Simulation summary

According to HSE06+BSE, CaSb2O4 (space group No. 12) has a binding energy of the lowest direct exciton of 0.490 eV, a reflectance at 589 nm of 17.18 % and a refractive index at 589 nm of 2.416.